Computed values

Rb3DyTm2O6 [C2/m] was studied in r2SCAN shifted to the HSE06 gap, where its static refractive index n(0) equals 1.82, its clamped-ion dielectric permittivity ε(∞) equals 3.33, its 589 nm refractive index equals 1.85, its zero-frequency electronic birefringence Δn(0) equals 0.058, its birefringence (λ = 589 nm) equals 0.061 and its Abbe no. equals 44.
Within DD-RSH-CAM, a silicon-on-tin antisite (SiSn) in SrSnSi3O9 [P-6c2] is found to have an ε(+/0) − Ev of 2.21 eV and an Ec − ε(+/0) of 6.09 eV.
CsIBr2 [R-3m] was studied in HSEsol (remark: without LO-TO splitting), where its top zone-centre optical mode equals 173 cm^-1.
Within HSE06+D3(BJ), TiMo3S6Te2 [P3m1] (+0.8% equibiaxial strain in (0001)) is found to have a calculated bandgap of 0.00 eV.
intermetallic BaSrIn [C2/m] was studied in r2SCAN, where its E_form equals -0.38 eV/atom.
Within r2SCAN, the (110) face of strontium zirconium oxide (SrZr2O5) [Cmcm] is found to have a surface energy γ of 1.08 J m-2.
CrP4O12 [P21] was studied in r2SCAN+U, where its calculated bandgap equals 0.76 eV.
Within r2SCAN, magnesium yttrium nitride (MgY3N) [Pm-3m] (-1.5% equibiaxial strain in (001)) is found to have an E(ε) − E(0) of 5.094 meV per atom and an average in-plane normal stress (+ tensile, − compressive) of -2.413 GPa.
ordered GeSe0.25S0.75 [P-1] was studied in HSE06, where its calculated direct band gap equals 1.63 eV.
Within HSE06, thallium manganese chloride (TlMnCl4) [Cccm] is found to have a magnitude of the largest Mn magnetic moment within atomic spheres of 3.72 Bohr magnetons.
double perovskite Sr2CaIrO6 was studied in r2SCAN, where its crystal density equals 6.08 g/cm^3, its formation energy ΔEcp relative to the most competing phases equals -42 meV per atom and its cohesive energy (E_coh) equals 5.34 eV/atom.
Within r2SCAN+rVV10, cubic YP (100) on top of cubic MgO (100), fit 2 (remark: this method failed a lab check: work of separation) is found to have a work of interfacial separation of 0.735 J m-2.